GeSSe (P21/c) | rVV10 | volume of the conventional unit cell 315.9 Å³ | number of atoms in the cell 12 | volume per atom 26.33 Å³
Ge6W8Mo3As6Te5Se2S15 (P3) | r2SCAN+rVV10 | volume of the unit cell (45 atoms) 978.8 Å³
Pt6InAl (P4/mmm) | r2SCAN-L | volume of the conventional unit cell (8 atoms) 126.5 Å³ | volume per atom 15.82 Å³
wurtzite CdTe | bond-order (force field) | cell volume (Z = 2) 136.3 Å³
Pd₄In₃Sn₂Sb (No. 156) | SevenNet-l3i5 (machine-learned potential) | unit cell volume (10 atoms) 220.5 Å³ | volume per atom 22.05 Å³
Zn₁₂As₇Te₂ (No. 12) | r2SCAN meta-GGA | unit cell volume (Z = 2) 917.7 Å³ | volume per atom 21.85 Å³
Na3Bi (Fm-3m) | MACE-MPA-0 (machine-learned potential) | cell volume (Z = 4) 454.2 Å³ | volume per atom 28.39 Å³
Eu2Os2B2C (C2/m) | r2SCAN meta-GGA | conventional cell volume (Z = 2) 231.8 Å³ | volume per atom 16.56 Å³
Ni (Pm-3n) | PET-OMat-S (machine-learned potential) | volume of the conventional unit cell (8 atoms) 88.00 Å³
K₂TaCl₆ (No. 139) | r2SCAN+rVV10 | conventional cell volume 472.5 Å³ | number of formula units Z 2
Sn₃GeSi₂ (No. 119) | r2SCAN+rVV10 | volume of the conventional unit cell 330.9 Å³ | number of formula units Z 2 | volume per atom 27.58 Å³
CdHgSSe (P2221) | Stillinger-Weber (force field) | unit-cell volume 211.2 Å³ | number of formula units Z 2 | volume per atom 26.40 Å³
Zr₂NbVSb₂ (No. 115) | r2SCAN meta-GGA | cell volume V 121.6 Å³ | number of formula units Z 1
In2CdS4 (Fd-3m) | r2SCAN meta-GGA | unit cell volume 1303 Å³ | number of atoms in the cell 56
Sn₂GeSi (No. 12) | MACE-MPA-0 (machine-learned potential) | cell volume V 443.9 Å³ | number of atoms in the cell 16
C₁₄H₁₉NO₂ (No. 4) | r2SCAN+rVV10 | unit-cell volume (72 atoms) 625.0 Å³ | volume per atom 8.680 Å³
Ti₄Ru₃Ag (No. 69) | DFT (PBEsol) | conventional cell volume 940.5 Å³ | number of formula units Z 8 | volume per atom 14.70 Å³
CdTiTeO₆ (No. 149) | MACE-MPA-0 (machine-learned potential) | cell volume (9 atoms) 114.4 Å³
IrRh₃ (No. 47) | OFR2 | unit cell volume (4 atoms) 54.83 Å³ | volume per atom 13.71 Å³
In₃P₂Sb (No. 44) | DFT (PBEsol) | conventional cell volume (Z = 2) 335.7 Å³
GaGeNbO₆ (No. 82) | r2SCAN meta-GGA | volume of the unit cell 743.8 Å³ | number of formula units Z 8
Ti3Al (P63/mmc) | SevenNet-l3i5 (machine-learned potential) | cell volume 133.4 Å³ | number of atoms in the cell 8
LaTiSbS₆ (No. 2) | r2SCAN+rVV10 | volume of the unit cell 414.5 Å³ | number of atoms in the cell 18
Ca₅Au₆Ga₄ (No. 8) | r2SCAN meta-GGA | unit cell volume 1293 Å³ | number of formula units Z 4
NiPd₂I₆ (No. 12) | r2SCAN+U+rVV10 | volume of the conventional unit cell (18 atoms) 584.5 Å³
Mg₂SnSiP₄ (No. 5) | MACE-MPA-0 (machine-learned potential) | conventional cell volume 739.5 Å³ | number of atoms in the cell 32 | volume per atom 23.11 Å³
AgPbBi (C2/m) | N12 | cell volume V (12 atoms) 340.0 Å³
LaAlTe₂ (No. 6) | SCAN0 | cell volume V (4 atoms) 117.0 Å³
ScRuAs (Pnma) | DFT (PBE) | cell volume 198.7 Å³ | number of atoms in the cell 12
W8Pt (I4/mmm) | GAM | conventional cell volume 287.1 Å³ | number of formula units Z 2 | volume per atom 15.95 Å³
BeHg₄Se₃S₂ (No. 44) | PET-OMat-S (machine-learned potential) | cell volume V 522.3 Å³ | number of atoms in the cell 20 | volume per atom 26.12 Å³
IrNi₃Cu₄ (No. 35) | DFT (PBEsol) | unit cell volume (16 atoms) 182.0 Å³